formula, space group, functional, remark, result
Pb2ThO4, R-3m, r2SCAN meta-GGA, -, bulk modulus B_0 31 GPa
Ti2CN, P4/mmm, r2SCAN meta-GGA, -, (1/ρ)(dρ/dT) at room temperature 0.48 % per K; 77 K resistivity 0.89 μΩ·cm; resistivity of a 8 nm nanowire along the most favorable of the three axes at room temperature 19 μΩ·cm; current-weighted electron mean free path at room temperature 6.7 nm; Drude scattering time τ at room temperature 9.0 fs; electronic thermal conductivity κ_e at room temperature estimated using the Wiedemann-Franz law 48 W m-1 K-1
Ba2ZnGe, Fm-3m, SevenNet-0 (machine-learned potential), -, softest optical mode frequency at q = 0 (negative if unstable) 36.93 1/cm
Si7C5, P31m, TPSS, -, calculated bandgap 1.46 eV
CaZn2In, Fm-3m, r2SCAN meta-GGA, -, Ca 3d partial density of states at the Fermi level per eV per Ca atom 0.28; Zn 3d partial density of states at the Fermi level per eV per Zn atom 0.004; In 5s partial density of states at the Fermi level per eV per In atom 0.065; In 5p partial density of states at the Fermi level per eV per In atom 0.26
C16H22N4NiO10S2, P-1, r2SCAN+rVV10, -, J_s 0.045 T
SrGe7P12, R-3, r2SCAN meta-GGA, -, high-frequency dielectric constant 11.6; refractive index 3.40; optical birefringence 0.264; normal-incidence reflectance below the band gap 0.298; clamped-ion polarisability 79.9 Å³ per formula unit; highest polar longitudinal optical phonon frequency 436 1/cm
4H-SiC channel with an amorphous Al0.9Y0.1O1.09N0.27 dielectric, -, r2SCAN with hybrid band edges, a learned potential made the glass; this method failed a lab check: barrier for electrons, conduction band offset (barrier for electrons) 0.810 eV